Calculated properties

We ran r2SCAN on Au9In4 with Pd on 7 of 36 Au sites and Al on 8 of 16 In sites (remark: it fails the test of stability) and found that its volume change on forming from the elements is -4.23 %, its heat of formation is -0.334 eV/atom and its energy above competing phases is 0.026 eV/atom.